DFT results

ferric oxide (Fe2O3) (Imma, no. 74) by r2SCAN linear response, Monte Carlo => Curie point from linear-response theory 966 K [experiment: Fe2O3 (γ): Curie temperature = 863 K]